At the DFT (r2SCAN) level, ordered Ga0.625Al0.375 [C2/m, monoclinic] shows a states at the Fermi level per eV per atom of its element (Ga 4s) of 0.12, a states at the Fermi level per eV per atom of its element (Ga 4p) of 0.25 and a states at the Fermi level per eV per atom of its element (Al 3p) of 0.23. At the SCAN level, rock salt BaS [Fm-3m, cubic] shows a calculated band gap of 2.57 eV. As measured, BaS (Fm-3m) has a band gap of 3.8 eV (rock salt, indirect). According to DFT (r2SCAN), CaCu2O3 [Pmmn] has a highest phonon frequency of 675 cm-1, a highest longitudinal phonon frequency at gamma of 675 cm-1, a mean phonon frequency of 306 cm-1, a Debye temperature of the mean phonon frequency of 587 K, a widest phonon gap of 0 cm-1 and a zero point energy of 56.9 meV/atom. At the r2SCAN+rVV10 with HSE06 band edges level, hexagonal tungsten diselenide (0001) on a rhombohedral potassium lanthanum sulfide (0001) substrate shows a valence offset (film less substrate) of -0.67 eV and a conduction offset (film less substrate) of -2.70 eV. According to hybrid DFT (HSE06), Pt3Si2 [R-3m, rhombohedral] has a lowest optical phonon at the zone centre (negative if imaginary) of -110.5 cm⁻¹. At the hybrid DFT (HSE06) level, Mg17Mo6O36Ru [P1, triclinic] shows a volume of 10.4 Å³/atom. At the DFT (r2SCAN) level, the (101) surface of Ni4PdAlP [P4/mmm] (ending in half a plane of Pd over Ni) shows a surface energy of 2.08 J/m2. According to DFT (r2SCAN), Ag2La [Imma, orthorhombic] has a width of hyperbolic range of 0.00 eV and a mean interband ε2 from 800 to 2500 nm of 43. According to DFT-PBEsol, Ni4Cu5In3 [P3m1] has a density of states within about 0.4 eV of the Fermi level of 0.508 states/eV per atom. At the DFT (r2SCAN) level, MgZn2-type Re2Sc shows a resistivity at 300 K (a) of 45 μΩ cm and a resistivity at 300 K (c) of 28 μΩ cm. At the DFT (r2SCAN) level, As4Ni3PdSr2 [P-4m2, tetragonal] shows a width of hyperbolic range of 0.00 eV and a mean interband ε2 from 800 to 2500 nm of 33. At the r2SCAN+rVV10 level, the (110) surface of Ba3ZrS5 [I4/mcm] (ending in half a plane of Ba2S2 over BaS2) shows an outer atoms move out from slab middle (S) of 0.01 Å and an outer atoms move out from slab middle (Ba) of -0.34 Å. At the DFT (r2SCAN) level, Al5MgNi [P4/mmm, tetragonal] shows a reflectance (450 nm) of 68 %, a reflectance (550 nm) of 74 %, a reflectance (633 nm) of 72 % and a reflectance (650 nm) of 71 %. According to DD-RSH-CAM with spin-orbit coupling, LiNbO3-type ZnSnO3 [R3c] has a calculated band gap of 4.37 eV. In the lab, it shows a band gap of 3.4 eV. At the r2SCAN+U level, BiIn2CrO6 [R3] shows a bulk over shear modulus of 2.76, a longitudinal sound speed of 5.71 km/s, a transverse sound speed of 2.83 km/s, a mean sound speed of 3.17 km/s, a Debye temperature of 403 K and a minimum lattice thermal conductivity of 1.2 W/(m K). At the DFT (r2SCAN) level, CrTa2W [Fm-3m, cubic] shows a nearest neighbours (Ta–Cr) of 2.75 Å and a nearest neighbours (Ta–W) of 2.75 Å.